Simulation summary

| compound | space group | system | functional | surface electron affinity [eV] |
|---|---|---|---|---|
| AgNbSe3(100) slab | No. 63 | 6.9 Å film | DFT (PBEsol) | 5.1 |
| clinopyroxene NaInGe<sub>2</sub>O<sub>6</sub> | - | (110) facet, terminated by O over InO, from the bulk band edges | r2SCAN meta-GGA | 4.4 |